Q: What does r²SCAN+rVV10 give for anhydrite (calcium sulfate)?
A: The unit cell volume is 299.8 Å³ and the number of atoms in the cell is 24.

Q: What does DFT (r2SCAN) give for Ga4Al2P5Sb in P3m1, #156?
A: The unit cell volume (12 atoms) is 260.5 Å³.

Q: What does DFT (r2SCAN) give for AgAlS2 in R-3m?
A: The unit cell volume (hexagonal axes) is 235.0 Å³ and the number of atoms in the cell is 12.

Q: What does DFT (r2SCAN) give for LiNO3 in R-3c?
A: The unit cell volume (hexagonal axes) is 283.5 Å³ and the number of atoms in the cell is 30.

Task: estimate the DFT (PBEsol) result for La4PdPS2 in P2/m, #10.
Answer: unit cell volume (Z = 1) 205.5 Å³

Task: estimate the DFT (r2SCAN) result for Sc2ZnSi2 in P4/mbm.
Answer: unit cell volume 171.9 Å³ and number of atoms in the cell 10

Q: What does DFT (r2SCAN) give for Ti3WCN3 in P4/mmm?
A: The unit cell volume is 77.83 Å³ and the number of formula units Z is 1.

Q: What does r²SCAN+D3(BJ) give for POF in P1?
A: The unit cell volume (6 atoms) is 93.43 Å³.

Task: estimate the DFT (PBE) result for BaTaS3 in P63/mmc.
Answer: unit cell volume 239.5 Å³, number of formula units Z 2 and volume per atom 23.95 Å³

Q: What does MACE-MPA-0 (machine-learned potential) give for CaLaFe4Ge4 in P4/mmm, #123 (remark: doubtful: it relaxed to a cell whose proportions differ from the given one's by over 8%)?
A: The unit cell volume is 171.5 Å³ and the number of atoms in the cell is 10.

Task: estimate the Stillinger-Weber (force field) result for Cd2HgZnSe3S in Pmm2, #25.
Answer: unit cell volume 205.5 Å³ and number of formula units Z 1

Q: What does DFT (r2SCAN) give for ErNiIr in Imma, #74?
A: The unit cell volume (Z = 4) is 192.2 Å³.

Task: estimate the DFT (PBEsol) result for BaZnGe in P6_3/mmc, #194.
Answer: unit cell volume 159.9 Å³, number of atoms in the cell 6 and volume per atom 26.64 Å³

Q: What does r²SCANh give for BeTiN2 in C2/m, #12?
A: The unit cell volume is 139.8 Å³, the number of formula units Z is 4 and the volume per atom is 8.740 Å³.

Task: estimate the PET-OMAD-S (machine-learned potential) result for LiCoTe2 in R-3m.
Answer: unit cell volume (hexagonal axes, Z = 3) 246.1 Å³

Q: What does DFT (PBEsol) give for In2AsSb in R3m?
A: The unit cell volume (hexagonal axes) is 753.6 Å³ and the number of formula units Z is 6.